Calculations on GeSiCSn [P3m1] with DFT (PBEsol) yield a volume of the conventional unit cell of 73.38 Å³ and a number of formula units Z of 1.

With DFT (LDA), we obtain for intermetallic RuCo<sub>2</sub>Al<sub>3</sub> [P4/mmm] a volume of the conventional unit cell of 69.93 Å³ and a number of atoms in the cell of 6.